{"compound": "LaCo₄Ni", "space_group": "P6̄m2, hexagonal", "method": "r2SCAN", "density [g/cm^3]": 8.27, "decomposition energy (negative if stable) [meV atom⁻¹]": 107, "atomisation energy per atom [eV/atom]": 4.56, "Fermi-level density of states [per eV per atom]": 0.70}
{"compound": "TiZr3Ga2", "space_group": "Fmm2", "method": "r2SCAN", "density [g/cm^3]": 6.587, "average distance from each atom to its closest neighbor [Å]": 2.764, "lattice parameter a [Å]": 5.371, "b lattice parameter [Å]": 9.140, "unit-cell parameter c [Å]": 9.469, "mean Ti-site bond distance (CN = 15) [Å]": 3.208}
{"compound": "CuGa2AsTe2", "space_group": "I-4m2", "method": "r2SCAN", "density [g/cm^3]": 5.73, "decomposition energy (negative if stable) [meV atom⁻¹]": 17, "atomisation energy per atom [eV/atom]": 3.19}
{"compound": "Cu2FeAlO5", "space_group": "Pna21", "method": "r²SCAN+U", "density [g/cm^3]": 5.47, "decomposition energy (negative if stable) [meV atom⁻¹]": 83}